According to PBE, InPd2Tm [Fm-3m] has an E<sub>f</sub> of -0.8 eV/atom.
At the r2SCAN+rVV10 level, TlSbP<sub>2</sub>Se<sub>6</sub> [P2<sub>1</sub>] shows a density of 5.29 g/cm^3, an E<sub>hull</sub> (compound itself excluded from the hull) of -18 meV atom⁻¹ and a cohesion energy of 3.11 eV/atom.
At the r2SCAN+rVV10+SOC level, a (010)-oriented InI surface [Cmcm] (slab thickness = 12.5 Å) shows a surface EA of 3.1 eV.
According to r²SCAN, SrMg [Pm-3m] has a density of 2.51 g/cm^3, an E<sub>hull</sub> (compound itself excluded from the hull) of 37 meV atom⁻¹, a cohesion energy of 1.80 eV/atom and a DOS at the Fermi level of 0.89 per eV per atom.
According to r2SCAN+D4, LiOH·3H<sub>2</sub>O [P2<sub>1</sub>/m] has an E<sub>f</sub> of -1.2 eV/atom.
According to r²SCAN, CaC2-type LaC<sub>2</sub> (uniaxial [110] strain of +2%, laterally clamped) has a density of states N(E) averaged over approximately E<sub>F</sub> ± 0.2 eV of 0.318 states/eV per atom, an avg. Fermi velocity v<sub>F</sub> of 7.622 10⁵ m/s, an isotropically averaged Drude plasma energy of 5.816 eV and a ρ × λ (directional average) of 12.54 10⁻¹⁶ Ω m².
According to HSE06, FeRbCl3 [I4/mcm] has a calculated energy gap of 3.5 eV.
At the r²SCAN level, FeO(OH) [Fdd2] shows a magnetic moment of 0.0 μB/atom.
At the PBE level, HgCdTe<sub>2</sub> [P-4m2] shows a mean atomic volume of 36 Å³/atom.
At the r²SCAN level, RbFeCoH<sub>6</sub> [P3m1] (non-spin-polarized) shows a mean atomic volume of 14 Å³/atom.
At the HSE06 level, Nd<sub>2</sub>Ti<sub>2</sub>O<sub>7</sub> [I-42d] (remark: 4f levels left out) shows a calculated energy gap of 4.5 eV.
At the rev-vdW-DF2 level, TaNbS<sub>4</sub> [P-6m2] shows a magnetic moment of 0.0 μB/atom.
At the r2SCAN+rVV10 level, Cr(BF<sub>4</sub>)F [P2/c] shows a magnetisation μ<sub>0M</sub> of 0.00 T and an energy of the lowest non-ferromagnetic order relative to the ferromagnetic state of -23.2 meV per magnetic atom.
At the PBEsol level, IrAl<sub>3</sub> [P6<sub>3</sub>/mmc] ((0001) in-plane biaxial strain of -1.5%) shows a density of states N(E) averaged over approximately E<sub>F</sub> ± 0.2 eV of 0.236 states/eV per atom, a strain energy of 9.637 meV atom⁻¹ and an average in-plane stress (σ<sub>xx</sub> + σ<sub>yy</sub>)/2 (tensile > 0) of -7.013 GPa.
According to r²SCAN, Ti2CdCaO6 [R3] has an E<sub>f</sub> of -3.0 eV/atom.
According to r2SCAN+U, ScWO4 [Cm] (remark: the magnetic order is undecided) has a magnetic moment of 0.2 μB/atom.